Compound & Symmetry & Case & Theory & Remark & Result \\
\hline
Ge2SiSe4 & P21/c & - & r²SCAN+rVV10 & - & rms displacement at 298 K (Se, a) 0.127 Å; rms displacement at 298 K (Se, b) 0.132 Å; rms displacement at 298 K (Se, c) 0.126 Å \\
Ba2MgZn4In3 & P-4m2 & - & r2SCAN & - & plasma frequency 4.50 eV; rms Fermi velocity 6.38 ×10⁵ m/s; resistivity times mean free path 16.4 ×10⁻¹⁶ Ω m²; lowest plasma frequency 4.16 eV; highest plasma frequency 4.65 eV; resistivity times mean free path along best axis 14.7 ×10⁻¹⁶ Ω m² \\
InCo4CuSe8 & F-43m & - & r2SCAN & - & bulk modulus 93 GPa \\
Er3TlS & Pnma & (010) surface & r2SCAN & - & surface energy 1.16 J/m2 \\
GaPt & P213 & - & r2SCAN & - & nearest neighbours (Pt–Ga) 2.60 Å \\
zinc-blende Si0.5Ge0.5 & - & As–F complex (As_Si–F_i), modeled as an ordered alloy & HSE06 & As_Si–F_i(+2) can rearrange into a lower defect; F_i(+1) can rearrange into a lower defect; F_i can rearrange into a lower defect & binding energy (positive if they attract) (As_Si(+1) + F_i(+1) → As_Si–F_i(+2)) -0.32 eV \\
RuAgSr2O6 & R3 & - & r2SCAN & - & mean spins with what they induce (Ag) 0.80 μB; mean spins with what they induce (Ru) 1.79 μB \\
Mg3TeSe2 & Immm & +2% biaxial strain in the (010) plane & HSE06 & - & electron effective mass 0.26 m_e \\
GaInZn3O6 & R3m & interstitial H, under the most favorable growth conditions for the defect & r²SCAN with HSE06 band edges & - & formation energy with Fermi level at valence band top (charge +1) -1.21 eV; formation energy with Fermi level at valence band top (charge 0) 1.55 eV \\
ZrTi2N3 & P-6m2 & - & PBEsol & - & lowest optical phonon at the zone centre (negative if imaginary) 85.72 cm⁻¹ \\
bilayer with PtTeSe on top of MoTeS & - & - & r²SCAN+rVV10 & - & binding energy 16.50 meV/Å²; spacing 3.313 Å; interface dipole -0.04 eV \\
TaCsSiSe5 & P-1 & - & r²SCAN+rVV10 & - & formation energy -0.94 eV/atom \\